Simulation summary

Sc<sub>3</sub>Zr<sub>3</sub>TaN<sub>8</sub> (R-3m) by r²SCAN => formation energy relative to the convex hull 34 meV atom⁻¹, atomization energy per atom 6.92 eV/atom, electronic DOS g(E<sub>F</sub>) 0.15 per eV per atom, band value of the electronic specific heat coefficient 5.4 mJ/(mol K²), density ρ 6.35 g cm⁻³, spin-orbit-corrected formation energy per atom -1.896 eV/atom